Simulation summary

Formula	Symmetry	Method	Result
iron cobalt phosphide FeCoP2	Pmn21, orthorhombic	r2SCAN	energy above hull (E_hull) 1 meV per atom; cohesive energy of the solid 4.52 eV atom⁻¹; DOS(EF) 0.24 per eV per atom; unrenormalised electronic heat capacity coefficient 2.28 mJ/(mol K²); crystal density 6.58 g/cc
ordered Ta0.5Nb0.5Sn2	I4/mcm, tetragonal	r2SCAN	energy above hull (E_hull) 98 meV per atom; cohesive energy of the solid 4.55 eV atom⁻¹; DOS(EF) 0.43 per eV per atom; unrenormalised electronic heat capacity coefficient 3.00 mJ/(mol K²); crystal density 9.15 g/cc; SOC-corrected formation energy 0.020 eV atom⁻¹